When Au3In3S3Te2Se [Cm] is calculated with PBEsol+D3(BJ) (remark: doubtful: it includes the strain energy of another functional's geometry), the energy of mixing from AuInSTe and AuInSSe in the R3m structure is 2.618 meV/atom.